{"formula": "orthorhombic calcium titanate", "xc": "r²SCAN", "heat of formation [eV/atom]": -3.45, "lab value": "formation enthalpy = -1658.5 kJ/mol (perovskite, 298 K)"}
{"formula": "AuAg3S2", "sg": "C2/c", "case": "neutral Au antisite on the Ag site (6-fold site), 24-atom cell, from the pure elements", "xc": "LAK", "remark": "doubtful: it includes the strain energy of another functional's geometry", "formation energy [eV]": 0.31}